Simulation summary

At the r²SCAN level, the magnesium tungsten oxide Mg3WO6 (R-3, rhombohedral) shows a mean Bader charge (Mg) of 1.77 e, a mean Bader charge (W) of 3.18 e and a mean Bader charge (O) of -1.41 e.

At the r²SCAN+U level, the thallium neptunium chloride Tl6NpCl12 (P-1, triclinic) shows a mean Bader charge (Tl) of 0.88 e, a mean Bader charge (Np) of 2.36 e and a mean Bader charge (Cl) of -0.63 e.

At the r²SCAN+U level, Cs3Mg2PuBr9 (P-3m1) shows a mean Bader charge (Cs) of 0.87 e, a mean Bader charge (Mg) of 1.72 e, a mean Bader charge (Pu) of 1.49 e and a mean Bader charge (Br) of -0.84 e.

At the r²SCAN level, ScZr2B6 (P6/mmm) shows a mean Bader charge (Sc) of 1.58 e, a mean Bader charge (Zr) of 1.66 e and a mean Bader charge (B) of -0.82 e.

According to r²SCAN+rVV10, the radium vanadium sulfide Ra3V2S8 (R-3m, rhombohedral) has a mean Bader charge (Ra) of 1.58 e, a mean Bader charge (V) of 1.62 e and a mean Bader charge (S) of -1.00 e.

According to r²SCAN, the Ca-Zn-Al compound Ca2Zn3Al5 (Ibam, orthorhombic) has a mean Bader charge (Ca) of 1.37 e, a mean Bader charge (Zn) of -1.45 e and a mean Bader charge (Al) of 0.32 e.

At the r²SCAN level, the calcium tantalum oxide Ca3Ta2O8 (Cmce, orthorhombic) shows a mean Bader charge (Ca) of 1.62 e, a mean Bader charge (Ta) of 2.81 e and a mean Bader charge (O) of -1.31 e.

According to r²SCAN+rVV10, BaLaO2Cl (P4mm) has a mean Bader charge (Ba) of 1.54 e, a mean Bader charge (La) of 2.05 e, a mean Bader charge (O) of -1.38 e and a mean Bader charge (Cl) of -0.83 e.